{"compound": "monoclinic MnCoZn4", "space_group": "C2/m, #12", "method": "DFT (r2SCAN)", "energy above the convex hull [meV/atom]": 51, "atomisation energy per atom [eV/atom]": 2.36, "electronic DOS g(EF) [per eV per atom]": 0.32, "unrenormalized Sommerfeld coefficient γ0 [mJ/(mol K²)]": 4.44, "theoretical density [g/cm3]": 7.82}
{"compound": "orthorhombic Y4InGe3", "space_group": "Pmm2, #25", "method": "DFT (r2SCAN)", "energy above the convex hull [meV/atom]": 45, "atomisation energy per atom [eV/atom]": 4.69, "electronic DOS g(EF) [per eV per atom]": 0.52, "unrenormalized Sommerfeld coefficient γ0 [mJ/(mol K²)]": 9.84, "theoretical density [g/cm3]": 5.93}
{"compound": "rhombohedral CaZrP2", "space_group": "R-3m, #166", "method": "DFT (r2SCAN)", "energy above the convex hull [meV/atom]": 0.0, "atomisation energy per atom [eV/atom]": 5.12, "electronic DOS g(EF) [per eV per atom]": 0.11, "unrenormalized Sommerfeld coefficient γ0 [mJ/(mol K²)]": 1.04, "theoretical density [g/cm3]": 3.77}
{"compound": "Sr2NiRh3Sb4", "space_group": "P-4m2", "method": "DFT (r2SCAN)", "energy above the convex hull [meV/atom]": 23, "atomisation energy per atom [eV/atom]": 4.19, "electronic DOS g(EF) [per eV per atom]": 0.55, "unrenormalized Sommerfeld coefficient γ0 [mJ/(mol K²)]": 13.0, "theoretical density [g/cm3]": 7.80, "E_form (SOC) [eV/atom]": -0.708}
{"compound": "rhombohedral V5Al2C3", "space_group": "R-3m, #166", "method": "DFT (r2SCAN)", "energy above the convex hull [meV/atom]": 3, "atomisation energy per atom [eV/atom]": 5.94, "electronic DOS g(EF) [per eV per atom]": 0.50, "unrenormalized Sommerfeld coefficient γ0 [mJ/(mol K²)]": 11.8, "theoretical density [g/cm3]": 5.08}
{"compound": "cubic V7Ni", "space_group": "Im-3m, #229", "method": "DFT (r2SCAN)", "energy above the convex hull [meV/atom]": 33, "atomisation energy per atom [eV/atom]": 4.72, "electronic DOS g(EF) [per eV per atom]": 0.94, "unrenormalized Sommerfeld coefficient γ0 [mJ/(mol K²)]": 17.68, "theoretical density [g/cm3]": 6.71}
{"compound": "rhombohedral Ca2Y2Pt3", "space_group": "R-3m, #166", "method": "DFT (r2SCAN)", "energy above the convex hull [meV/atom]": 50, "atomisation energy per atom [eV/atom]": 5.28, "electronic DOS g(EF) [per eV per atom]": 0.65, "unrenormalized Sommerfeld coefficient γ0 [mJ/(mol K²)]": 10.78, "theoretical density [g/cm3]": 8.45, "E_form (SOC) [eV/atom]": -1.042}
{"compound": "Ba7BiSb2O2", "space_group": "I4/mmm", "method": "r2SCAN+rVV10", "energy above the convex hull [meV/atom]": 17, "atomisation energy per atom [eV/atom]": 4.23, "electronic DOS g(EF) [per eV per atom]": 0.38, "unrenormalized Sommerfeld coefficient γ0 [mJ/(mol K²)]": 10.7, "theoretical density [g/cm3]": 5.85, "E_form (SOC) [eV/atom]": -1.778}